Calculated properties

orthorhombic Li$_{2}$Ge$_{2}$O$_{5}$ (space group #37) by HSE06 => calculated band gap 5.33 eV
Li2TiN2 (space group P-3m1) by an optimally tuned hybrid => calculated band gap 1.75 eV